DyNiSn (Pnma) / DFT (r2SCAN) / resistivity times mean free path along worst axis: 24.7 ×10⁻¹⁶ Ω m²
YSc2HfRh4 (R-3m) / DFT (r2SCAN) / resistivity times mean free path along worst axis: 12.4 ×10⁻¹⁶ Ω m²
GaMg4Sn3 (No. 25) / DFT (r2SCAN) / resistivity times mean free path along worst axis: 19.1 ×10⁻¹⁶ Ω m²
Y5RuCu4 (P4/mmm) / DFT (r2SCAN) / resistivity times mean free path along worst axis: 17.3 ×10⁻¹⁶ Ω m²
Ag7Al3 (C2/m) / DFT (r2SCAN) / resistivity times mean free path along worst axis: 12.0 ×10⁻¹⁶ Ω m²
Al2Au3Cu3 (No. 71) / DFT (r2SCAN) / resistivity times mean free path along worst axis: 10.6 ×10⁻¹⁶ Ω m²
Nd2Zn5Pb (Cmcm) / DFT (r2SCAN) / resistivity times mean free path along worst axis: 67.8 ×10⁻¹⁶ Ω m²
Y3Zr3RuBi2 (P-62m) / r²SCAN+rVV10 / resistivity times mean free path along worst axis: 40.8 ×10⁻¹⁶ Ω m² / spin polarisation of current: 34 %